Nb5V (Cmmm, #65) by r²SCAN → unit cell volume (12 atoms) 207.4 Å³
lithium niobate-type ZnGeO3 by PBEsol → unit cell volume (hexagonal axes, 30 atoms) 287.3 Å³
wurtzite CdSe (P63mc, #186) by MACE-MPA-0 (machine-learned potential) → unit cell volume 121.2 Å³, number of atoms in the cell 4
Ga3Al5Sb8 (Cm) by PET-OMat-S+D3(BJ) (machine-learned potential) → unit cell volume 929.1 Å³, number of formula units Z 2, volume per atom 29.03 Å³
Ag2SrSiSe4 (I222, #23) by r²SCAN → unit cell volume 402.7 Å³, number of formula units Z 2
NiIrPt (P4mm, #99) by r²SCAN → unit cell volume (6 atoms) 80.82 Å³, volume per atom 13.47 Å³
Pt2CrO7 (P63mc, #186) by r²SCAN+rVV10 → unit cell volume (20 atoms) 273.0 Å³
MgZnW2N4 (Imm2, #44) by PET-OMAD-S (machine-learned potential) → unit cell volume 311.2 Å³, number of formula units Z 4
SnGe4 (I41/a, #88) by r²SCAN → unit cell volume 503.2 Å³, number of formula units Z 4, volume per atom 25.16 Å³
MoB4 (Immm, #71) by PET-OMat-S (machine-learned potential) → unit cell volume 85.58 Å³, number of formula units Z 2, volume per atom 8.558 Å³
ThPu2Se3 (C2/m, #12) by r²SCAN+rVV10 → unit cell volume (12 atoms) 303.8 Å³, volume per atom 25.32 Å³
Hg8S3SeTe4 (P3m1, #156) by PET-OMat-S (machine-learned potential) → unit cell volume 518.4 Å³, number of atoms in the cell 16
Tm6UO12 (R-3, #148) by r²SCAN → unit cell volume (hexagonal axes, Z = 3) 761.5 Å³
Fe14O15 (P-1, #2) by r²SCAN+U → unit cell volume 300.1 Å³, number of formula units Z 1, volume per atom 10.35 Å³
Hf2CuSn (P4/mmm, #123) by r²SCAN → unit cell volume 76.18 Å³, number of atoms in the cell 4
NiPdSe2 (Pnnm, #58) by MACE-MPA-0 (machine-learned potential) → unit cell volume (8 atoms) 140.0 Å³
LiCu2 (I4/mmm) by vdW-DF-C09 → unit cell volume (6 atoms) 70.33 Å³
Li3Ag2 (P4/mmm, #123) by PET-OMAD-S (machine-learned potential) → unit cell volume (Z = 2) 158.1 Å³
ordered Ga0.75Al0.25N (Pmn21, #31) by HSE06 → unit cell volume 177.9 Å³, number of atoms in the cell 16
Eu4Cl7F (Pmn21, #31) by r²SCAN+rVV10 → unit cell volume (Z = 2) 553.0 Å³, volume per atom 23.04 Å³
ScPdCoGa (F-43m, #216) by LAK (remark: not the ground state) → unit cell volume 251.7 Å³, number of formula units Z 4
Ge2SSe3 (C2) by SevenNet-0 (machine-learned potential) → unit cell volume 340.7 Å³, number of atoms in the cell 12, volume per atom 28.39 Å³
Al3BC3 (R3c, #161) by r²SCAN → unit cell volume (hexagonal axes) 440.2 Å³, number of formula units Z 6
HfNbTi2O8 (Pmmm) by r²SCAN → unit cell volume (Z = 1) 135.5 Å³